r2SCAN gives Ir1 Mg6 Pd5 in Cmmm, #65 an energy above hull of 0.0 meV/atom, a cohesive energy of 3.83 eV/atom, a states at Fermi level of 0.30 per eV per atom, an unenhanced Sommerfeld coefficient of 8.4 mJ/(mol K²), a density of 7.79 g/cm³ and a formation energy with spin-orbit coupling of -0.663 eV/atom.